ordered TiTa0.5Nb0.5 (Cmcm, orthorhombic); r2SCAN meta-GGA; Js: 0.34 T; DOS spin polarization at EF: 20 %
Cs6Br2ClF3 (C2/m, monoclinic); r2SCAN+rVV10; effective mass of electrons: 0.41 m₀
Ca12Ag6In (Im-3); r2SCAN meta-GGA; DOS at EF: 0.78 per eV per atom
ZrMnCoSn intermetallic (F-43m, cubic); DFT (PBEsol); DOS within ~0.2 eV of EF: 0.315 states/eV per atom; average vF: 1.529 10⁵ m/s; modulus of rigidity (Hill average): 94.61 GPa; polycrystalline Young's modulus (Hill): 241.9 GPa; stiffness matrix element C11: 310.8 GPa; stiffness matrix element C12: 117.4 GPa
Ta4W5Mo (P4/mmm), (110) surface, 6.8 Å film; HSE06 hybrid DFT; computed bandgap energy: 0.00 eV
VCr4Ga intermetallic (C2/m, monoclinic); r2SCAN meta-GGA; average net Bader charge per V atom: 0.48 e; average net Bader charge per Cr atom: 0.03 e; average net Bader charge per Ga atom: -0.62 e
amorphous Hf0.6Ga0.4O1.8/ML WS2 interface; dielectric-dependent PBE0 (remark: a learned potential made the glass; this method failed its lab check); computed Eg of the dielectric: 5.775 eV
ordered Hf0.2Zr0.8Zn (P4/mmm, tetragonal); r2SCAN meta-GGA; volume: 18.2 Å^3/atom
barium magnesium silicide BaMg2Si2 (I4/mmm, tetragonal); r2SCAN+SOC (remark: The undoped crystal's own electrons and holes change the coefficient by 10 μV/K or more up to 10²¹ per cm³ at 300 K, up to 10²¹ at 600 K and up to 10²¹ at 900 K, and the second set's often at heavier doping and lower temperature too. Those values, of which some even have their sign reversed, hang on the overlap, and on giving electrons and holes the same relaxation time. r2SCAN can close a real gap. HSE06 gives these bands no gap); intrinsic conductivity normalised by the relaxation time τ at 300 K: 78 ×10¹⁸ per Ω m s; intrinsic conductivity normalised by the relaxation time τ at 600 K: 82 ×10¹⁸ per Ω m s; intrinsic conductivity normalised by the relaxation time τ at 900 K: 90 ×10¹⁸ per Ω m s
cesium lead arsenide CsPbAs (P63mc, hexagonal); HSE06 hybrid DFT; computed bandgap energy: 0.73 eV
francium uranium selenide Fr4USe4 (I-42m, tetragonal); r2SCAN+rVV10; hole effective mass mh* in the (001) plane: 19 m₀
SrNiCuIn intermetallic (R3m, rhombohedral); r2SCAN meta-GGA; CIELAB lightness L*: 75; a* value: 7; colour coordinate b*: 0.00; chroma C*: 7
potassium thulium manganese telluride KTmMnTe3 (Cmcm, orthorhombic); r2SCAN+rVV10 (remark: 4f levels left out); energy above hull (E_hull): 1 meV per atom; ρ: 5.55 g/cc; total magnetic moment μ_tot excluding 4f electrons: 0.00 μB per formula unit; SOC-corrected formation energy: -1.261 eV atom⁻¹
ScZrBi2 (R-3m); r2SCAN+rVV10; computed bandgap energy: 0.00 eV
Ga2AlAsTe3 (Cm, monoclinic), (010) surface, top layer Ga2AlAsTe3, then Ga2AlAsTe3; r2SCAN+rVV10; scalar surface stress ½ Tr f (positive if tensile): 0.2 N/m
YIrSn (Pnma); r2SCAN meta-GGA; Y 4d orbital occupancy per atom: 2.1; Y 4d-band center vs. EF (occupied states): -2.59 eV; Ir 5d orbital occupancy per atom: 8.2; Ir 5d-band center vs. EF (occupied states): -2.58 eV; Sn 5s orbital occupancy per atom: 1.3; Sn 5s-band center vs. EF (occupied states): -8.19 eV